DFT results

Sr2Rh3Sb4 (space group Fmmm)
functional: r2SCAN
bulk modulus B: 48 GPa

C6H16F2N2O6SU (space group P-1)
functional: r2SCAN+rVV10
bulk modulus B: 29 GPa

YTiAu6 (space group Pmm2)
functional: r2SCAN
bulk modulus B: 132 GPa

Ca3Ni8In4 (space group P63mc)
functional: r2SCAN
bulk modulus B: 91 GPa

Ba(PF6)F (space group P-1)
functional: r2SCAN
bulk modulus B: 31 GPa

Cu2CdZnO4 (space group I-42m)
functional: r2SCAN
bulk modulus B: 148 GPa

potassium dodecafluoro-closo-dodecaborate (K2B12F12) (space group C2/c)
functional: r2SCAN
bulk modulus B: 16 GPa

Hf6FeIn2 (space group P-62m)
functional: r2SCAN
bulk modulus B: 113 GPa

neodymium diantimonide (NdSb2) (space group Cmce)
functional: r2SCAN+rVV10
bulk modulus B: 63 GPa

Cd2Zn3S2Se3 (space group Imm2)
functional: PET-OMat-S (machine-learned potential)
bulk modulus B: 55 GPa

calcium scandate (CaSc2O4) (space group Cmcm)
functional: r2SCAN
bulk modulus B: 162 GPa

Sc4C2SbS (space group P-6m2)
functional: r2SCAN
bulk modulus B: 117 GPa